We ran r2SCAN+rVV10 on La5Se6 [C2/m] and found that its states at the Fermi level is 0.49 per eV per atom.
We ran r²SCAN on Ba3Ag4In7 [C2/m] and found that its states at the Fermi level is 0.54 per eV per atom.
We ran r²SCAN on HfTa2Si2 [P4/mbm] and found that its states at the Fermi level is 0.21 per eV per atom.
We ran r²SCAN on VPdAu6 intermetallic [P4/mmm, no. 123] and found that its states at the Fermi level is 0.58 per eV per atom.
When V2Mn3Ru3 intermetallic [R3m, no. 160] is calculated with r²SCAN, the states at the Fermi level is 0.57 per eV per atom.
We ran r²SCAN on Fe4Ir5Zn intermetallic [P4/mmm, no. 123] and found that its states at the Fermi level is 0.25 per eV per atom.
When Ca3ZrPd4 [P4/mmm] is calculated with r²SCAN, the states at the Fermi level is 0.44 per eV per atom.
When hollandite KIr4O8 [I4/m, no. 87] is calculated with r²SCAN, the states at the Fermi level is 0.31 per eV per atom.
When HfTaB4 [Immm] is calculated with r²SCAN, the states at the Fermi level is 0.21 per eV per atom.
We ran r²SCAN on barium palladium arsenide (BaPd2As2) [I4/mmm, no. 139] and found that its states at the Fermi level is 0.40 per eV per atom.
We ran r²SCAN on CuSc2Se4 [Fd-3m] and found that its states at the Fermi level is 0.38 per eV per atom.
We ran r²SCAN on Ag6ZnIn3 intermetallic [P21/m, no. 11] and found that its states at the Fermi level is 0.26 per eV per atom.
When barium gold zinc antimonide (Ba2Au3ZnSb4) [P-4m2, no. 115] is calculated with r2SCAN+rVV10, the states at the Fermi level is 0.21 per eV per atom.
When Nd3Pt4 intermetallic [R-3, no. 148] is calculated with r²SCAN, the states at the Fermi level is 0.43 per eV per atom.
We ran r²SCAN on Cu2ZnAl intermetallic [Pmm2, no. 25] and found that its states at the Fermi level is 0.22 per eV per atom.
We ran r²SCAN on Nb3V8Mo intermetallic [P3m1, no. 156] and found that its states at the Fermi level is 0.63 per eV per atom.